{"formula": "Cs2KRhF6", "sg": "Fm-3m, #225", "xc": "r²SCAN-L", "volume of the conventional unit cell (40 atoms) [Å³]": 743.1}
{"formula": "yttrium orthoniobate", "sg": "Cmmm, #65", "xc": "MACE-MPA-0 (machine-learned potential)", "volume of the conventional unit cell [Å³]": 165.2, "number of formula units Z": 2, "volume per atom [Å³]": 13.76}
{"formula": "Cs3AsO3", "sg": "P213", "xc": "r²SCAN+rVV10", "volume of the conventional unit cell (Z = 4) [Å³]": 706.7, "volume per atom [Å³]": 25.24}
{"formula": "gallium sesquisulfide", "sg": "Cmc21, #36", "xc": "HSE06+D3(BJ)", "volume of the conventional unit cell (Z = 4) [Å³]": 385.5}
{"formula": "infinite-layer CaCuO2", "xc": "vdW-DF3-opt1", "volume of the conventional unit cell (Z = 1) [Å³]": 45.97}
{"formula": "3R-MoSSe", "sg": "R3m", "xc": "PET-MAD-S 1.6+D3(BJ) (machine-learned potential)", "volume of the conventional unit cell (hexagonal axes) [Å³]": 172.4, "number of formula units Z": 3}
{"formula": "VPd2Au", "sg": "R3m", "xc": "MACE-MPA-0 (machine-learned potential)", "volume of the conventional unit cell (hexagonal axes) [Å³]": 188.9, "number of formula units Z": 3, "volume per atom [Å³]": 15.74}
{"formula": "Mn2FeB2", "sg": "Cmmm, #65", "xc": "GGA-PBEsol", "volume of the conventional unit cell [Å³]": 86.44, "number of formula units Z": 2, "volume per atom [Å³]": 8.644}
{"formula": "BaBi2O4", "sg": "R-3m, #166", "xc": "rev-vdW-DF2", "volume of the conventional unit cell (hexagonal axes) [Å³]": 431.8, "number of formula units Z": 3}
{"formula": "Bi4O4TeCl2", "sg": "I4/mmm, #139", "xc": "r²SCAN", "volume of the conventional unit cell (22 atoms) [Å³]": 431.4, "volume per atom [Å³]": 19.61}
{"formula": "rock-salt InN", "sg": "Fm-3m", "xc": "PBEsol+D3(BJ)", "volume of the conventional unit cell (8 atoms) [Å³]": 97.79, "volume per atom [Å³]": 12.22}
{"formula": "GeSiN2O", "sg": "Cm, #8", "xc": "GGA-PBE", "volume of the conventional unit cell (Z = 2) [Å³]": 132.2, "volume per atom [Å³]": 13.22}
{"formula": "Ca2ZnN2", "sg": "I4/mmm, #139", "xc": "GGA-PBEsol", "volume of the conventional unit cell (10 atoms) [Å³]": 156.1}
{"formula": "zinc tantalate", "sg": "P42/mnm, #136", "xc": "GGA-PBEsol", "volume of the conventional unit cell [Å³]": 206.1, "number of atoms in the cell": 18}
{"formula": "aluminium sulphide", "sg": "R-3c, #167", "xc": "GGA-PBEsol", "volume of the conventional unit cell (hexagonal axes, Z = 6) [Å³]": 513.6}
{"formula": "HNiS2", "sg": "Cmcm, #63", "xc": "GGA-PBEsol", "volume of the conventional unit cell (Z = 4) [Å³]": 221.3}
{"formula": "Nb4Pt2In5", "sg": "P2/m", "xc": "r²SCAN", "volume of the conventional unit cell (11 atoms) [Å³]": 210.2}
{"formula": "Lu2CoGa8", "sg": "P4/mmm, #123", "xc": "PET-OMat-S (machine-learned potential)", "volume of the conventional unit cell (Z = 1) [Å³]": 194.7}
{"formula": "orthorhombic B19 nickel titanium", "xc": "TM", "volume of the conventional unit cell (Z = 2) [Å³]": 52.67}
{"formula": "KInSe2", "sg": "I4/mcm, #140", "xc": "r²SCAN+rVV10", "volume of the conventional unit cell [Å³]": 445.6, "number of atoms in the cell": 16}
{"formula": "B2 caesium iodide", "xc": "LAK", "volume of the conventional unit cell [Å³]": 98.75, "number of atoms in the cell": 2}
{"formula": "CrVO4-type InPO4", "sg": "Cmcm", "xc": "DFT-LDA", "volume of the conventional unit cell (Z = 4) [Å³]": 282.7}
{"formula": "Ti2Ag", "sg": "I4/mmm, #139", "xc": "r²SCAN", "volume of the conventional unit cell (Z = 2) [Å³]": 102.5, "volume per atom [Å³]": 17.08}
{"formula": "Ni(NH2SO3)2·4H2O", "sg": "P-1, #2", "xc": "r²SCAN+rVV10", "volume of the conventional unit cell (27 atoms) [Å³]": 235.7}
{"formula": "ordered Al0.5Ga0.5SnTe", "sg": "P2/m, #10", "xc": "HSE06+D3(BJ)", "volume of the conventional unit cell [Å³]": 370.2, "number of atoms in the cell": 12, "volume per atom [Å³]": 30.85}
{"formula": "wurtzite indium(III) phosphide", "sg": "P63mc, #186", "xc": "GGA-PBEsol", "volume of the conventional unit cell (4 atoms) [Å³]": 101.5}
{"formula": "strontium titanium oxide", "sg": "P63/mmc, #194", "xc": "revPBE", "volume of the conventional unit cell (30 atoms) [Å³]": 387.2}
{"formula": "SbNS2F6", "sg": "C2/m, #12", "xc": "rev-vdW-DF2", "remark": "doubtful: two programs disagree under rev-vdW-DF2", "volume of the conventional unit cell (Z = 2) [Å³]": 337.6}
{"formula": "C24H24FeN6O2S2", "sg": "P-1, #2", "xc": "r²SCAN+rVV10", "volume of the conventional unit cell (Z = 1) [Å³]": 571.7}
{"formula": "Ta2NbC3", "sg": "P-6, #174", "xc": "GGA-PBEsol", "volume of the conventional unit cell (Z = 1) [Å³]": 71.47}
{"formula": "Hf3NbPd2", "sg": "P4mm, #99", "xc": "PET-OMat-S (machine-learned potential)", "volume of the conventional unit cell (Z = 1) [Å³]": 114.7, "volume per atom [Å³]": 19.11}
{"formula": "InAl2Sb3", "sg": "P3m1", "xc": "rVV10", "volume of the conventional unit cell [Å³]": 154.0, "number of atoms in the cell": 6, "volume per atom [Å³]": 25.66}